LiGdHgPb intermetallic (F4̄3m, No. 216) / DFT (r2SCAN) / energy above hull (E_hull) 13 meV atom⁻¹ / E_coh 2.73 eV atom⁻¹ / DOS(EF) 0.17 per eV per atom / bare electronic specific heat coefficient γ 1.60 mJ/(mol K²) / D_calc 9.70 g/cm³ / formation energy per atom including spin-orbit coupling -0.550 eV atom⁻¹
Sc2FeCo5B2 (P4/mbm) / DFT (r2SCAN) / energy above hull (E_hull) 2 meV atom⁻¹ / E_coh 5.28 eV atom⁻¹ / DOS(EF) 0.20 per eV per atom / bare electronic specific heat coefficient γ 4.7 mJ/(mol K²) / D_calc 6.94 g/cm³
europium ytterbium copper antimonide (EuYbCu₂Sb₂) (P3̄m1, No. 164) / DFT (r2SCAN) / energy above hull (E_hull) 0.0 meV atom⁻¹ / E_coh 3.66 eV atom⁻¹ / DOS(EF) 0.27 per eV per atom / bare electronic specific heat coefficient γ 3.72 mJ/(mol K²) / D_calc 8.20 g/cm³ / formation energy per atom including spin-orbit coupling -0.804 eV atom⁻¹
La2PtZn4Ge3 (P-4m2) / DFT (r2SCAN) / energy above hull (E_hull) 59 meV atom⁻¹ / E_coh 3.74 eV atom⁻¹ / DOS(EF) 0.35 per eV per atom / bare electronic specific heat coefficient γ 8.4 mJ/(mol K²) / D_calc 8.15 g/cm³ / formation energy per atom including spin-orbit coupling -0.625 eV atom⁻¹
W₅Mo₄ intermetallic (I4/mmm, No. 139) / DFT (r2SCAN) / energy above hull (E_hull) 12 meV atom⁻¹ / E_coh 6.92 eV atom⁻¹ / DOS(EF) 0.42 per eV per atom / bare electronic specific heat coefficient γ 8.91 mJ/(mol K²) / D_calc 15.22 g/cm³ / formation energy per atom including spin-orbit coupling 0.013 eV atom⁻¹
silver fluoride (Ag₃F₅) (C2/m, No. 12) / DFT (r2SCAN) / energy above hull (E_hull) 17 meV atom⁻¹ / E_coh 2.90 eV atom⁻¹ / DOS(EF) 0.27 per eV per atom / bare electronic specific heat coefficient γ 5.12 mJ/(mol K²) / D_calc 5.83 g/cm³
ZrMn6Sn4Ge2 (P6/mmm) / DFT (r2SCAN) / energy above hull (E_hull) 34 meV atom⁻¹ / E_coh 3.72 eV atom⁻¹ / DOS(EF) 0.80 per eV per atom / bare electronic specific heat coefficient γ 24.4 mJ/(mol K²) / D_calc 7.71 g/cm³ / formation energy per atom including spin-orbit coupling -0.196 eV atom⁻¹
LiPtIn₂ intermetallic (Fm3̄m, No. 225) / DFT (r2SCAN) / energy above hull (E_hull) 21 meV atom⁻¹ / E_coh 3.61 eV atom⁻¹ / DOS(EF) 0.23 per eV per atom / bare electronic specific heat coefficient γ 2.16 mJ/(mol K²) / D_calc 10.24 g/cm³ / formation energy per atom including spin-orbit coupling -0.580 eV atom⁻¹